Calculated properties

Mg₂GaAl₂ [P2/m] | PBEsol | unit cell volume 92.92 Å³ | number of atoms in the cell 5 | volume per atom 18.58 Å³
Sr₂HgWO₆ [I4/m] | r2SCAN+rVV10 | volume of the conventional unit cell 278.0 Å³ | number of formula units Z 2 | volume per atom 13.90 Å³